When Li3Er3SnS8 (R-3m) is calculated with r²SCAN, the ΔE(VB1–VB2) is 0.00 eV.

We ran r2SCAN+rVV10 on C22H12Cl2 (P21/c) and found that its ΔE(VB1–VB2) is 0.00 eV.

We ran r2SCAN+rVV10 on BaSn3S4 (Cmcm) and found that its ΔE(VB1–VB2) is 0.41 eV.

When C4H10N2O2 (Pnma) is calculated with r2SCAN+rVV10, the ΔE(VB1–VB2) is 0.00 eV.

When K2BeH4 (Pnma) is calculated with r²SCAN, the ΔE(VB1–VB2) is 0.00 eV.

We ran r²SCAN on La2PdO2 (I4/mmm) and found that its ΔE(VB1–VB2) is 1.17 eV.

We ran r²SCAN on ordered Rb0.2K0.8H (C2/m) and found that its ΔE(VB1–VB2) is 0.02 eV.

We ran r2SCAN+rVV10 on CsLiAgCl3 (Cmcm) and found that its ΔE(VB1–VB2) is 0.00 eV.

When CsHSeO3 (P-1) is calculated with r²SCAN, the ΔE(VB1–VB2) is 0.50 eV.

When ordered Mg0.5Hg0.5S (Cm) is calculated with r²SCAN, the ΔE(VB1–VB2) is 0.01 eV.

We ran r²SCAN on AgVF6 (R-3) and found that its ΔE(VB1–VB2) is 0.00 eV.

We ran r²SCAN on Tl2U3O8(TeO3)2 (P-1) and found that its ΔE(VB1–VB2) is 0.17 eV.